formula & space group & method & remark & result \\
\hline
RhGeS & P2$_{1}$/c & PBE & - & cell volume 201.8 Å³; number of atoms in the cell 12; volume per atom 16.82 Å³ \\
FeNiAl$_{2}$ & P4/mmm & r2SCAN & - & unit cell volume (4 atoms) 46.30 Å³ \\
AlBAsSb & R3m & SevenNet-0 (machine-learned potential) & doubtful: it relaxed to a cell whose proportions differ from the given one's by over 8% & cell volume (hexagonal axes, 12 atoms) 242.1 Å³ \\
AuAgPd2In & R3m & r2SCAN & - & volume of the unit cell (hexagonal axes) 260.4 Å³; number of atoms in the cell 15; volume per atom 17.36 Å³ \\